First-principles data

| Crystal | Symmetry | Functional | Total spin moment per formula unit [μB] |
|---|---|---|---|
| Fe3CoSi8 | C2/m | r2SCAN | 1.00 |
| VN3S2Cl2 | P-1 | r²SCAN+rVV10 | 0.00 |